Calculated properties

r2SCAN meta-GGA run on trigonal Al₆AsN₅ (P31m, no. 157) finished: conventional cell volume = 142.8 Å³, number of atoms in the cell = 12
r2SCAN meta-GGA run on tetragonal InNb₅ (P4/mmm, no. 123) finished: unit cell volume = 111.6 Å³, number of atoms in the cell = 6, volume per atom = 18.60 Å³
r2SCAN+rVV10 run on monoclinic AuIrTe₄ (P2/m, no. 10) finished: conventional cell volume = 159.2 Å³, number of formula units Z = 1
HSE06 hybrid DFT run on orthorhombic CuLu₂O₄ (Cmce, no. 64) finished: cell volume = 330.6 Å³, number of formula units Z = 4
MACE-MPA-0 (machine-learned potential) run on monoclinic Al₂Ga₄N₃PSb₂ (Pm, no. 6) finished: unit cell volume (12 atoms) = 232.2 Å³
MACE-MPA-0 (machine-learned potential) run on monoclinic Cu₅IrNi (Cm, no. 8) finished: volume of the unit cell = 171.5 Å³, number of formula units Z = 2
r2SCAN meta-GGA run on rhombohedral GeSi (R-3m, no. 166) finished: conventional cell volume (hexagonal axes) = 513.8 Å³, number of formula units Z = 12
vdW-DF-cx run on alpha-ThSi2-type lanthanum disilicide finished: volume of the conventional unit cell = 255.0 Å³, number of formula units Z = 4
DFT-LDA run on tetragonal Ba₂Bi₂CaSr (P-4m2, no. 115) finished: unit cell volume = 226.9 Å³, number of formula units Z = 1, volume per atom = 37.82 Å³
r2SCAN meta-GGA run on hexagonal C₃CrHfTi (P-6m2, no. 187) finished: unit cell volume = 123.2 Å³, number of formula units Z = 2
SevenNet-l3i5 (machine-learned potential) run on monoclinic C₂Mg₂O₃S₃ (C2, no. 5) finished: unit cell volume = 369.6 Å³, number of atoms in the cell = 20
PET-OMat-S (machine-learned potential) run on MgZn3S3Se (R3m) finished: volume of the conventional unit cell (hexagonal axes) = 522.4 Å³, number of formula units Z = 3
mBEEF run on orthorhombic AuBiCsRb (Ama2, no. 40) finished: unit cell volume (16 atoms) = 707.4 Å³
r2SCAN meta-GGA run on tetragonal Li₃Pt₂Si (I4₁/amd, no. 141) finished: conventional cell volume (Z = 4) = 312.0 Å³, volume per atom = 13.00 Å³
r2SCAN meta-GGA run on Li2MgHfO4 (I-4m2) finished: volume of the conventional unit cell (Z = 2) = 156.6 Å³
r2SCAN+rVV10 run on KSrInAs2 (C2/m) finished: volume of the unit cell (Z = 4) = 629.8 Å³